Measured properties

formula, source, unit-cell volume [Å³]
"HgS (β, zinc blende, F-43m, 8 atoms per cell, 298 K)", lab-measured, 200.6
"FeBO3 (calcite type, R-3c, hexagonal axes, 30 atoms per cell, 773 K, X-ray powder diffraction)", lab-measured, 275.9